Calculated properties

According to r2SCAN, Ag2PdSn in P21/m has a volume of the unit cell of 142.3 Å³, a number of atoms in the cell of 8 and a volume per atom of 17.79 Å³.